Simulation summary

compound; symmetry; case; theory; remark; lattice thermal conductivity in its best direction at 50 K by the Boltzmann equation in HSE06 [W/(m K)]; mean lattice thermal conductivity with one isotope of each element at 50 K by the Boltzmann equation in HSE06 [W/(m K)]; lattice thermal conductivity along a at 50 K by the Boltzmann equation in HSE06 [W/(m K)]; lattice thermal conductivity along b at 50 K by the Boltzmann equation in HSE06 [W/(m K)]; lattice thermal conductivity along c at 50 K by the Boltzmann equation in HSE06 [W/(m K)]
SnV3O9; Cc, monoclinic; temperature: 50; HSE06; without scattering by spins; 9.02; 7.74; 8.79; 7.10; 7.12